HSE06 run on NaHCl2 (Pnnm), +1.5% uniaxial strain along [010] finished: mean electron mass = 0.42 electron masses
HSE06 with r2SCAN's spin-orbit shift run on vertical ZrSe2/WSTe heterostructure of monolayers (remark: unreliable, as it has next to no gap) finished: computed lower sheet's gap = 1.649 eV, computed upper sheet's gap = 1.075 eV
r2SCAN+rVV10 run on CaAu2Cl8 (C2/c, no. 15) finished: energy of formation = -1.10 eV per atom
r2SCAN+rVV10 run on SrLa3Sb3 (P213) finished: states at Fermi level with spin-orbit coupling = 0.65 per eV per atom
r2SCAN run on Ce2PuTaN5 (Cmc21, no. 36) finished: nearest neighbours (Ta–N) = 1.94 Å, nearest neighbours (Pu–N) = 2.29 Å, nearest neighbours (Ce–N) = 2.39 Å
r2SCAN run on HfZrB4 (Pmmm, no. 47) finished: reflectance (450 nm) = 51 %, reflectance (550 nm) = 52 %, reflectance (633 nm) = 53 %, reflectance (650 nm) = 54 %
r2SCAN run on Fr2KPbF6 (Fm-3m, no. 225) finished: electron density of states mass = 3.6 m_e, effective density of conduction states at 300 K = 1.7e+20 per cm³, distance to the next conduction band of its spin = 4.43 eV, hole mass = 17 m_e, hole density of states mass = 15 m_e, effective density of valence states at 300 K = 1.5e+21 per cm³
r2SCAN with HSE06 band edges run on α-beryllium oxide, interstitial beryllium (Be_i), in the growth regime where the defect forms most readily (remark: further charges may be stable) finished: formation energy with Fermi level in mid gap = 4.67 eV